DFT results

- rhombohedral CrGeTe₃ (0001)/zircon-type ZrSiO₄ (100) junction: r2SCAN+rVV10 work of separation 0.351 J/m2, shortest interatomic distance across the interface 3.19 Å, interface dipole -0.0144 eV
- half-Heusler NdPdBi (110)/hexagonal BeO (112̄0) junction: r2SCAN+rVV10 work of separation 0.636 J/m2, shortest interatomic distance across the interface 2.66 Å, interface dipole 0.339 eV
- tetragonal WSi₂ (110)/β-BaO₂H₂ (101̄) junction: r2SCAN+rVV10 (remark: this method failed a lab check: work of separation) work of separation 1.07 J/m2
- α-GaGeTe (0001)/orthorhombic SrGd₂O₄ (001) junction: r2SCAN+rVV10 work of separation 0.388 J/m2, shortest interatomic distance across the interface 3.07 Å, interface dipole -0.0185 eV
- orthorhombic MoP₂ (010)/hexagonal Ti (101̄1) junction: r2SCAN+rVV10 work of separation 4.43 J/m2, shortest interatomic distance across the interface 2.36 Å, V_CPD 0.91 eV
- bilayer CrAsS4: r2SCAN+rVV10 (remark: this method failed a lab check: work of separation) work of separation 0.265 J/m2
- C15 LuIr₂ (111)/cubic MgAu (111) junction: r2SCAN+rVV10 work of separation 2.94 J/m2, shortest interatomic distance across the interface 2.62 Å, V_CPD -0.363 eV
- trigonal MgCl₂ (0001)/β-YSF (0001) junction: r2SCAN+rVV10 work of separation 0.193 J/m2, shortest interatomic distance across the interface 3.01 Å, interface dipole -0.583 eV
- ferroelectric orthorhombic HfO₂ (100)/rhombohedral Sb₂Te₂Se (0001) junction: r2SCAN+rVV10 work of separation 0.27 J/m2, shortest interatomic distance across the interface 3.12 Å, interface dipole 0.30 eV
- Fm-3m YSe(100) on Pnma Bi2S3(100): r2SCAN+rVV10 (remark: this method failed a lab check: work of separation) work of separation 1.22 J/m2
- Al₃Sc (111) on a polar orthorhombic hafnia-structured HfO₂ (210) substrate: r2SCAN+rVV10 (remark: this method failed its lab check) work of separation 1.40 J/m2, work of adhesion (lesser of the work of separation and twice the metal surface energy) 1.40 J/m2, contact angle θ 94 °
- cubic LaAlO₃ (110)/cubic Si (110) junction: r2SCAN+rVV10 work of separation 2.11 J/m2, shortest interatomic distance across the interface 1.75 Å, interface dipole -2.55 eV
- orthorhombic Co₂Si (001)/rhombohedral RbSmO₂ (0001) junction: r2SCAN+rVV10 (remark: this method failed a lab check: work of separation) work of separation 0.449 J/m2
- fcc Ag (110)/orthorhombic Ca₃AsN (100) junction: r2SCAN+rVV10 (remark: this method failed a lab check: work of separation) work of separation 1.37 J/m2
- orthorhombic Rh₂O₃ (001)/cubic Sc₂O₃ (110) junction: r2SCAN+rVV10 work of separation 1.41 J/m2, shortest interatomic distance across the interface 1.99 Å, interface dipole 2.13 eV
- C2/c Ta2O5(110) on I4/mmm BaO2(001): r2SCAN+rVV10 work of separation 0.937 J/m2, shortest interatomic distance across the interface 2.06 Å, interface dipole 1.54 eV
- hexagonal GaN (101̄0)/L-Mg₂NF (101) junction: r2SCAN+rVV10 work of separation 1.66 J/m2, shortest interatomic distance across the interface 2.03 Å, interface dipole 2.41 eV
- C2/c Y2GeO5(10-1) on C2/m Ga2O3(100): r2SCAN+rVV10 work of separation 0.906 J/m2, shortest interatomic distance across the interface 1.94 Å, interface dipole -0.308 eV
- rhombohedral GeTe (112̄0)/cubic Cs₂SnCl₆ (110) junction: r2SCAN+rVV10 work of separation 0.150 J/m2, shortest interatomic distance across the interface 3.42 Å, interface dipole 0.0220 eV
- delafossite PtCoO₂ (011̄2)/tetragonal ZnGeP₂ (101) junction: r2SCAN+rVV10 (remark: this method failed a lab check: work of separation) work of separation 1.60 J/m2
- trigonal La₂O₃ (011̄1)/trigonal Ge₂As₂Te₅ (0001) junction, lattice match 2: r2SCAN+rVV10 work of separation 0.416 J/m2, shortest interatomic distance across the interface 2.93 Å, interface dipole -0.616 eV
- Ga (010) on a CoSi₂ (111) substrate: r2SCAN+rVV10 work of separation 2.55 J/m2, work of adhesion (lesser of the work of separation and twice the metal surface energy) 2.55 J/m2, separation between the metal and substrate slabs 1.89 Å
- RuAl(110) on MoB2(01−12) (rhombohedral MoB2 structure): r2SCAN+rVV10 work of separation 3.70 J/m2, work of adhesion (lesser of the work of separation and twice the metal surface energy) 3.70 J/m2, contact angle θ 68 °, separation between the metal and substrate slabs 1.84 Å
- orthorhombic Zn₂SnO₄ (010) [spinel (110)]/tetragonal LaCuOSe (100) junction: r2SCAN+rVV10 work of separation 1.44 J/m2, shortest interatomic distance across the interface 2.05 Å, interface dipole 0.906 eV
- Pt (111) on a Bi₂O₃ (1̄01) substrate: r2SCAN+rVV10 (remark: this method failed a lab check: a work of adhesion's change between two substrates) work of separation 1.18 J/m2, work of adhesion (lesser of the work of separation and twice the metal surface energy) 1.18 J/m2, contact angle θ 116 °
- K (110) on a ScB₂ (101̄1) substrate: r2SCAN+rVV10 work of separation 0.88 J/m2, work of adhesion (lesser of the work of separation and twice the metal surface energy) 0.26 J/m2, contact angle θ 0 °, separation between the metal and substrate slabs 2.76 Å
- orthorhombic Nb₂C (100)/TaN (101̄0) [P6̄2m] junction: r2SCAN+rVV10 work of separation 3.83 J/m2, shortest interatomic distance across the interface 2.14 Å, V_CPD -1.02 eV
- hexagonal Zr (0001)/orthorhombic LaCrO₃ (110) junction: r2SCAN+rVV10 (remark: this method failed a lab check: work of separation) work of separation 2.72 J/m2
- orthorhombic Ca₂SnO₄ (101)/fluorite CaF₂ (110) junction, lattice match 2: r2SCAN+rVV10 work of separation 1.13 J/m2, shortest interatomic distance across the interface 2.22 Å, interface dipole 0.414 eV
- Zn (0001) on a MgTiO₃ (101̄4) substrate: r2SCAN+rVV10 (remark: this method failed a lab check: a work of adhesion's change between two substrates) work of separation 0.56 J/m2, work of adhesion (lesser of the work of separation and twice the metal surface energy) 0.56 J/m2, contact angle θ 92 °
- δ-Ni₂Si (100)/B2 ErMg (110) junction: r2SCAN+rVV10 work of separation 3.76 J/m2, shortest interatomic distance across the interface 2.47 Å, V_CPD 0.71 eV
- orthorhombic SnS (100)/trigonal CaMg₂Bi₂ (011̄1) junction, lattice match 2: r2SCAN+rVV10 work of separation 0.236 J/m2, shortest interatomic distance across the interface 3.42 Å, interface dipole 0.234 eV